With r²SCAN, we obtain for CuRh(SO4)2 in C2/m an elastic stiffness constant C11 of 117 GPa, an elastic stiffness constant C12 of 50.5 GPa, an elastic stiffness constant C13 of 32.6 GPa, an elastic stiffness constant C22 of 181 GPa, an elastic stiffness constant C23 of 73.9 GPa and an elastic stiffness constant C33 of 86.8 GPa.
With r²SCAN, we obtain for YZr2In in Cmcm an elastic stiffness constant C11 of 75.3 GPa, an elastic stiffness constant C12 of 53.0 GPa, an elastic stiffness constant C13 of 69.1 GPa, an elastic stiffness constant C22 of 139 GPa, an elastic stiffness constant C23 of 39.0 GPa and an elastic stiffness constant C33 of 98.1 GPa.
With r²SCAN, we obtain for Mg4GaSn in P4/mmm an elastic stiffness constant C11 of 81.5 GPa, an elastic stiffness constant C12 of 22.6 GPa, an elastic stiffness constant C13 of 30.3 GPa, an elastic stiffness constant C33 of 77.8 GPa, an elastic stiffness constant C44 of 31.5 GPa and an elastic stiffness constant C66 of 24.9 GPa.
With r2SCAN+U, we obtain for CeMo2SbO9 in C2/c an elastic stiffness constant C44 of 28.1 GPa, an elastic stiffness constant C55 of 21.3 GPa, an elastic stiffness constant C66 of 21.6 GPa, an elastic stiffness constant C15 of -4.2 GPa, an elastic stiffness constant C25 of 0.1 GPa and an elastic stiffness constant C35 of -2.5 GPa.